Simulation summary

CuBiOTe in P4/nmm
functional: DFT (r2SCAN)
Poisson's ratio σ: 0.37
ρ: 8.84 g/cc
bulk modulus: 74.7 GPa

Al2NiLa3O9 in P321
functional: r²SCAN+U
Poisson's ratio σ: 0.28
ρ: 6.74 g/cc
bulk modulus: 190 GPa

In5MgTe8 in C2
functional: r²SCAN+rVV10
Poisson's ratio σ: 0.35
ρ: 5.34 g/cc
bulk modulus: 19.1 GPa
elastic anisotropy index Aᵁ: 1.0